Cr on Zn's site in Zn2TeS [Cm] (site 2a at 0 0 0) was studied in r2SCAN with HSE06 band edges, where its emission FWHM at 300 K for hole capture in charge state -1 equals 0.26 eV.
Mg vacancy in MgZnSe2 [I-42d] was studied in r2SCAN+rVV10 with HSE06 band edges (remark: further charges may be stable), where its emission linewidth at 300 K for electron capture by the -1 charge state equals 0.38 eV.
Within DD-RSH-CAM, an O monovacancy (V_O) in orthorhombic molybdic oxide (site 4c at 0.23 0.25 0.03) (remark: further charges may be stable) is found to have an emission FWHM at 300 K for hole capture in charge state +1 of 0.65 eV.
Ni replacing Mg (Ni_Mg) in Ag2MgS4Si [I-4] was studied in r2SCAN with HSE06 band edges (remark: further charges may be stable), where its emission FWHM at 300 K for hole capture in charge state -1 equals 0.28 eV.
Within r2SCAN with HSE06 band edges, Ce replacing Mg (Ce_Mg) in MgO5Sn2 [Cmcm] (remark: further charges may be stable) is found to have an emission FWHM at 300 K for hole capture in charge state +1 of 0.57 eV.
Fe replacing Li (Fe_Li) in LiO2Pr [P21/c] was studied in r2SCAN with HSE06 band edges (remark: further charges may be stable), where its emission linewidth at 300 K for electron capture by the +2 charge state equals 0.65 eV.
Within r2SCAN with HSE06 band edges, an O monovacancy (V_O) in Ba2HfO6Ti [P4mm] (site 1b at 0.5 0.5 0.96) (remark: further charges may be stable) is found to have an emission FWHM at 300 K for hole capture in charge state +1 of 0.63 eV.
S replacing F (S_F) in cubic calcium fluoride was studied in HSE06 (remark: further charges may be stable), where its emission FWHM at 300 K for hole capture in charge state -1 equals 0.72 eV.
O vacancy in AlGeO3 [P-31m] was studied in r2SCAN with HSE06 band edges, where its emission linewidth at 300 K for electron capture by the +1 charge state equals 0.72 eV.
Ca vacancy in CaGa2Se4 [Fddd] (site 8b at 0.12 0.12 0.62) was studied in r2SCAN with HSE06 band edges, where its emission linewidth at 300 K for electron capture by the -1 charge state equals 0.34 eV.
Zn on Sr's site in SrZnAsF [P4/nmm] was studied in r2SCAN with HSE06 band edges, where its emission FWHM at 300 K for hole capture in charge state -1 equals 0.33 eV.
Se replacing P (Se_P) in orthorhombic cadmium diphosphide (site 4a at 0.01 0.73 0.15) was studied in r2SCAN with HSE06 band edges (remark: further charges may be stable), where its emission FWHM at 300 K for hole capture in charge state -1 equals 0.34 eV.
Na replacing Y (Na_Y) in cubic yttrium(III) oxide [Ia-3] (site 8a at 0 0 0) was studied in HSE06, where its emission linewidth at 300 K for electron capture by the -1 charge state equals 0.69 eV.
N replacing O (N_O) in orthorhombic perovskite bismuth indate [Pna21] (site 4a at 0.05 0.61 0.46) was studied in r2SCAN with HSE06 band edges, where its emission linewidth at 300 K for electron capture by the 0 charge state equals 0.51 eV.
Within r2SCAN with HSE06 band edges, Ni replacing Ga (Ni_Ga) in AlGa3N4 [Cm] (site 2a at 0 0 0) (remark: further charges may be stable) is found to have an emission FWHM at 300 K for hole capture in charge state -1 of 0.45 eV.
Pb replacing Bi (Pb_Bi) in Aurivillius-phase Bi2O9W2 [Pbcn] was studied in r2SCAN with HSE06 band edges, where its emission linewidth at 300 K for electron capture by the 0 charge state equals 0.60 eV.
Within r2SCAN with HSE06 band edges, Nd on Ca's site in KCaF3 [Pnma] is found to have an emission FWHM at 300 K for hole capture in charge state 0 of 0.80 eV.
An O monovacancy (V_O) in wolframite-type magnesium tungsten oxide (site 4g at 0.28 0.39 0.06) was studied in r2SCAN with HSE06 band edges (remark: further charges may be stable), where its emission FWHM at 300 K for hole capture in charge state +1 equals 0.69 eV.
Within r2SCAN with HSE06 band edges, interstitial O (O_i) in Mg3O4Zn [P-43m] (remark: further charges may be stable) is found to have an emission linewidth at 300 K for electron capture by the +1 charge state of 0.52 eV.
Ce replacing Al (Ce_Al) in Al2SiTe [I-42d] was studied in r2SCAN+rVV10 with HSE06 band edges, where its emission linewidth at 300 K for electron capture by the +1 charge state equals 0.31 eV.
Within r2SCAN with HSE06 band edges, a Sn monovacancy (V_Sn) in inverse spinel zinc orthostannate [P4122] (remark: further charges may be stable) is found to have an emission FWHM at 300 K for hole capture in charge state -1 of 0.43 eV.
Within r2SCAN with HSE06 band edges, In replacing Sn (In_Sn) in O4Sn2Ti [P42/mbc] is found to have an emission linewidth at 300 K for electron capture by the 0 charge state of 0.47 eV.
Within r2SCAN with HSE06 band edges, a S monovacancy (V_S) in HgMg3S4 [Pmn21] (site 4b at 0.24 0.34 0.13) (remark: further charges may be stable) is found to have an emission linewidth at 300 K for electron capture by the +1 charge state of 0.61 eV.
Within r2SCAN with HSE06 band edges, N replacing O (N_O) in Mg6O8Zr [Fm-3m] (site 8c at 0.25 0.25 0.25) (remark: The perfect crystal gains by a distortion that a defect or a carrier set off in another calculation, so it is probably unstable at 0 K, and these numbers are for the undistorted form) is found to have an emission linewidth at 300 K for electron capture by the 0 charge state of 0.77 eV.